crystal, space group, method, result
In3VF6, "Pnnm, No. 58", r2SCAN+U, hull distance 34 meV atom⁻¹; density 4.63 g/cc
TaMo7, "P4/mmm, No. 123", r2SCAN meta-GGA, softest optical mode frequency at q = 0 (negative if unstable) 136.8 cm-1
Ta2WRu5B2, "P4/mbm, No. 127", r2SCAN meta-GGA, imaginary part of the interband dielectric function at 3 eV 33; imaginary part of the interband dielectric function at 5 eV 15
WO(P2O7), "Pnma, No. 62", HSE06 hybrid DFT, calculated E_g 3.6 eV